Simulation summary

1. monoclinic GaTe (C2/m), substitutional Br impurity at the Te site, Wyckoff position 4i (0.04, 0, 0.33), at the chemical potential limit that most favours the defect: r²SCAN+rVV10 with HSE06 band edges energy of defect formation with the Fermi level at the gap centre 1.00 eV
2. rock-salt RbH (Fm-3m), Rb self-interstitial, at the chemical potentials of the host's decomposition phases: r²SCAN+rVV10 with HSE06 band edges energy of defect formation with the Fermi level at the gap centre 1.24 eV
3. SrCaSn (Pnma), Sn self-interstitial, growth conditions giving the lowest defect formation energy: r²SCAN with HSE06 band edges energy of defect formation with the Fermi level at the gap centre 2.05 eV
4. La2Pd2O5 (P4_2/m), Pd self-interstitial, growth conditions giving the lowest defect formation energy: r²SCAN with HSE06 band edges (remark: further charges may be stable) energy of defect formation with the Fermi level at the gap centre 3.26 eV
5. Mg4TiN4 (P-1), substitutional S impurity at the N site, Wyckoff position 2i (0.34, 0.32, 0.53), at the chemical potential limit that most favours the defect: r²SCAN with HSE06 band edges (remark: further charges may be stable) energy of defect formation with the Fermi level at the gap centre 0.43 eV
6. Rb2Pd3Se4 (Fddd), interstitial Pd, in the growth that favours it most: r²SCAN+rVV10 with HSE06 band edges (remark: further charges may be stable) energy of defect formation with the Fermi level at the gap centre 0.79 eV
7. GeAsSe (Pnna), substitutional Sb impurity at the Se site, growth conditions giving the lowest defect formation energy: r²SCAN+rVV10 with HSE06 band edges energy of defect formation with the Fermi level at the gap centre 1.05 eV
8. Ga8As7P (F-43m), Ga vacancy, Wyckoff site 16e at 0.13, 0.13, 0.13, growth conditions giving the lowest defect formation energy: r²SCAN with HSE06 band edges energy of defect formation with the Fermi level at the gap centre 2.33 eV
9. Cu2HgGeTe2Se2 (C2), substitutional F impurity at the Se site, growth conditions giving the lowest defect formation energy: r²SCAN+rVV10 with HSE06 band edges energy of defect formation with the Fermi level at the gap centre 1.29 eV
10. Na4CdU3N8 (R-3m), N vacancy, Wyck. 18h, x/a = 0.15, y/b = 0.85, z/c = 0.1, μi fixed by equilibrium with the decomposition phases: r²SCAN with HSE06 band edges energy of defect formation with the Fermi level at the gap centre 1.58 eV
11. GaAlSb2 (R3m), Sb vacancy, 3a (0, 0, 0.63), allowed μi giving the lowest defect ΔHf: r²SCAN+rVV10 with HSE06 band edges energy of defect formation with the Fermi level at the gap centre 2.95 eV
12. Cd4SeS3 (Pmn21), F on S's site, site 2a at 0 0.83 0.11, in the growth that favours it most: r²SCAN+rVV10 with HSE06 band edges (remark: further charges may be stable) energy of defect formation with the Fermi level at the gap centre 0.53 eV